Computed values

Co2 Ti2 Zr1 (space group Cmc2$_{1}$)
functional: r2SCAN
⟨q$_{Bader}$⟩(Zr): 1.42 e
⟨q$_{Bader}$⟩(Ti): 1.14 e
⟨q$_{Bader}$⟩(Co): -1.85 e

H1 N3 Th2 (space group P3m1)
functional: r2SCAN
⟨q$_{Bader}$⟩(Th): 2.44 e
⟨q$_{Bader}$⟩(N): -1.68 e
⟨q$_{Bader}$⟩(H): 0.16 e

Hg1 O14 P4 V2 (space group P$\bar{1}$)
functional: r2SCAN+U
⟨q$_{Bader}$⟩(Hg): 1.21 e
⟨q$_{Bader}$⟩(V): 2.08 e
⟨q$_{Bader}$⟩(P): 3.89 e
⟨q$_{Bader}$⟩(O): -1.49 e

Al1 Ga2 Sb3 (space group I$\bar{4}$m2)
functional: r2SCAN+rVV10
⟨q$_{Bader}$⟩(Ga): 0.38 e
⟨q$_{Bader}$⟩(Al): 1.81 e
⟨q$_{Bader}$⟩(Sb): -0.86 e

Al2 Ga1 Pd2 (space group P$\bar{3}$m1)
functional: r2SCAN
⟨q$_{Bader}$⟩(Pd): -1.98 e
⟨q$_{Bader}$⟩(Ga): 0.45 e
⟨q$_{Bader}$⟩(Al): 1.75 e

F6 Na1 Rh1 Tl2 (space group Fm$\bar{3}$m)
functional: r2SCAN
⟨q$_{Bader}$⟩(Na): 0.91 e
⟨q$_{Bader}$⟩(Tl): 0.89 e
⟨q$_{Bader}$⟩(Rh): 1.65 e
⟨q$_{Bader}$⟩(F): -0.72 e

RbLi2PSe4 (space group I-42m)
functional: r2SCAN+rVV10
⟨q$_{Bader}$⟩(Rb): 0.78 e
⟨q$_{Bader}$⟩(Li): 0.90 e
⟨q$_{Bader}$⟩(P): 0.58 e
⟨q$_{Bader}$⟩(Se): -0.79 e

Co2 Y1 (space group P6/mmm)
functional: r2SCAN
⟨q$_{Bader}$⟩(Y): 1.69 e
⟨q$_{Bader}$⟩(Co): -0.85 e

Cs1 Ga2 I8 Na1 (space group R$\bar{3}$)
functional: r2SCAN+rVV10
⟨q$_{Bader}$⟩(Cs): 0.85 e
⟨q$_{Bader}$⟩(Na): 0.87 e
⟨q$_{Bader}$⟩(Ga): 1.05 e
⟨q$_{Bader}$⟩(I): -0.48 e

Ag2 Mg1 Zn3 (space group C2/m)
functional: r2SCAN
⟨q$_{Bader}$⟩(Mg): 1.57 e
⟨q$_{Bader}$⟩(Ag): -0.70 e
⟨q$_{Bader}$⟩(Zn): -0.06 e

Ba3 Na1 O20 Si6 Y3 (space group Ama2)
functional: r2SCAN
⟨q$_{Bader}$⟩(Na): 0.90 e
⟨q$_{Bader}$⟩(Ba): 1.66 e
⟨q$_{Bader}$⟩(Y): 2.30 e
⟨q$_{Bader}$⟩(Si): 3.31 e
⟨q$_{Bader}$⟩(O): -1.63 e

Bi1 Pd2 (space group I4/mmm)
functional: r2SCAN
⟨q$_{Bader}$⟩(Pd): -0.27 e
⟨q$_{Bader}$⟩(Bi): 0.53 e

Fe1 Mn1 Te4 (space group P2/m)
functional: r2SCAN+rVV10
⟨q$_{Bader}$⟩(Mn): 0.85 e
⟨q$_{Bader}$⟩(Fe): 0.56 e
⟨q$_{Bader}$⟩(Te): -0.35 e

Hf6 W1 Zn5 (space group Cmmm)
functional: r2SCAN
⟨q$_{Bader}$⟩(Hf): 1.18 e
⟨q$_{Bader}$⟩(W): -1.78 e
⟨q$_{Bader}$⟩(Zn): -1.06 e

barylite-2O BaBe$_{2}$Si$_{2}$O$_{7}$
functional: r2SCAN
⟨q$_{Bader}$⟩(Ba): 1.69 e
⟨q$_{Bader}$⟩(Be): 1.76 e
⟨q$_{Bader}$⟩(Si): 3.32 e
⟨q$_{Bader}$⟩(O): -1.69 e

C$_{11}$H$_{10}$CuN$_{4}$O$_{5}$ (space group P$\bar{1}$)
functional: r2SCAN+rVV10
⟨q$_{Bader}$⟩(Cu): 1.19 e
⟨q$_{Bader}$⟩(C): 0.66 e
⟨q$_{Bader}$⟩(O): -1.24 e
⟨q$_{Bader}$⟩(N): -1.32 e
⟨q$_{Bader}$⟩(H): 0.30 e